Compound, Space group, Theory, Result
WNi5PtCu5, Cm, DFT-PBEsol, conventional cell volume (Z = 2) 278.5 Å³
PbZn4Te2Se3, Cm, hybrid DFT (HSE06), conventional cell volume (20 atoms) 557.2 Å³
scheelite-type HfSiO4, -, AM05, conventional cell volume (24 atoms) 231.0 Å³
HfTiSi2, P2_1/m, MACE-MPA-0 (machine-learned potential), conventional cell volume 128.1 Å³; number of formula units Z 2